Simulation summary

Calculations on MgGa2HfN4 (space group #10) with PET-MAD-S 1.6 (machine-learned potential) yield a volume of the conventional unit cell of 81.53 Å³ and a number of formula units Z of 1.
With DFT (r2SCAN), we obtain for Sc2GaAlO6 (space group #146) a volume of the conventional unit cell (hexagonal axes) of 305.8 Å³ and a number of formula units Z of 3.
With PBE+D3(BJ), we obtain for InGaS2 (space group #187) a volume of the conventional unit cell of 190.6 Å³ and a number of formula units Z of 2.
Calculations on NaN3 (space group #166) with DFT (PBEsol) yield a volume of the conventional unit cell (hexagonal axes) of 176.0 Å³ and a number of atoms in the cell of 12.
Calculations on SnGe13 (space group Cm) with SevenNet-l3i5 (machine-learned potential) yield a volume of the conventional unit cell of 685.8 Å³ and a number of atoms in the cell of 28.
Calculations on Fe2Al3 (space group I4/mmm) with DFT (r2SCAN) yield a volume of the conventional unit cell of 124.2 Å³ and a number of atoms in the cell of 10.
With rVV10, we obtain for PtMo3Te8 (space group Pmm2) a volume of the conventional unit cell of 322.6 Å³ and a number of atoms in the cell of 12.
Calculations on CeZn2GaAl (space group Imm2) with DFT (r2SCAN) yield a volume of the conventional unit cell of 190.8 Å³ and a number of atoms in the cell of 10.
Calculations on RbKAl2Ge2 (space group #99) with DFT (r2SCAN) yield a volume of the conventional unit cell of 160.2 Å³ and a number of formula units Z of 1.
With HSE06+D3, we obtain for B4Se4Cl3F (space group Amm2) a volume of the conventional unit cell of 611.4 Å³ and a number of atoms in the cell of 24.
Calculations on MgHgZnSe3 (space group #8) with DFT (r2SCAN) yield a volume of the conventional unit cell of 312.2 Å³ and a number of formula units Z of 2.
Calculations on Sr2YSnN3 (space group #11) with DFT (r2SCAN) yield a volume of the conventional unit cell (14 atoms) of 268.4 Å³ and a volume per atom of 19.17 Å³.
Calculations on BAlP2 (space group P3m1) with PET-OMat-S (machine-learned potential) yield a volume of the conventional unit cell (Z = 1) of 64.57 Å³.
With DFT (r2SCAN), we obtain for RbBiClF6 (space group #8) a volume of the conventional unit cell of 830.5 Å³ and a number of formula units Z of 4.
With r2SCAN+rVV10, we obtain for Ag2In2TeSe3 (space group C2) a volume of the conventional unit cell of 463.5 Å³ and a number of atoms in the cell of 16.
With r2SCAN+rVV10, we obtain for GeSb2Se4 (space group R3m) a volume of the conventional unit cell (hexagonal axes) of 544.5 Å³ and a number of formula units Z of 3.
Calculations on BaSrOSe (space group #29) with r2SCAN+rVV10 yield a volume of the conventional unit cell of 476.6 Å³ and a number of atoms in the cell of 16.
With SevenNet-0 (machine-learned potential), we obtain for bcc Pd a volume of the conventional unit cell of 31.10 Å³ and a number of atoms in the cell of 2.
With hybrid DFT (HSE06), we obtain for CaAg2In (space group Fm-3m) a volume of the conventional unit cell of 352.7 Å³ and a number of atoms in the cell of 16.
With revTPSS, we obtain for Bi2O2Se (space group #139) a volume of the conventional unit cell (Z = 2) of 184.5 Å³.
Calculations on ScAgLiAl (space group #216) with BLYP yield a volume of the conventional unit cell (16 atoms) of 284.0 Å³.
With DFT (LDA), we obtain for Ti3S3Se2Te (space group P3m1) a volume of the conventional unit cell of 178.5 Å³ and a number of atoms in the cell of 9.
With r2SCAN+rVV10, we obtain for SiS (space group Cmcm) a volume of the conventional unit cell (Z = 4) of 177.4 Å³ and a volume per atom of 22.18 Å³.
Calculations on CoSbS (space group #198) with SevenNet-l3i5 (machine-learned potential) yield a volume of the conventional unit cell (12 atoms) of 200.0 Å³.
Calculations on Sc2AsSe (space group R-3m) with DFT (r2SCAN) yield a volume of the conventional unit cell (hexagonal axes) of 246.1 Å³, a number of atoms in the cell of 12 and a volume per atom of 20.51 Å³.
Calculations on Sc4As3 (space group I-43d) with DFT (r2SCAN) yield a volume of the conventional unit cell of 547.4 Å³, a number of atoms in the cell of 28 and a volume per atom of 19.55 Å³.
Calculations on AlF3 (space group #63) with DFT (r2SCAN) yield a volume of the conventional unit cell (Z = 12) of 585.6 Å³.
Calculations on Co2Pd (space group #164) with DFT (PBEsol) yield a volume of the conventional unit cell (Z = 1) of 35.97 Å³ and a volume per atom of 11.99 Å³.
With DFT (LDA), we obtain for Na3H2F (space group #71) a volume of the conventional unit cell of 147.6 Å³ and a number of atoms in the cell of 12.
Calculations on KSr2O6I (space group #148) with DFT (PBEsol) yield a volume of the conventional unit cell (hexagonal axes) of 462.0 Å³ and a number of formula units Z of 3.
With DFT (r2SCAN), we obtain for ZrFeSi2 (space group #55) a volume of the conventional unit cell (48 atoms) of 695.5 Å³ and a volume per atom of 14.49 Å³.
With r2SCAN+rVV10, we obtain for Hg2MoO4·H2O (space group P1) a volume of the conventional unit cell of 145.0 Å³, a number of atoms in the cell of 10 and a volume per atom of 14.50 Å³.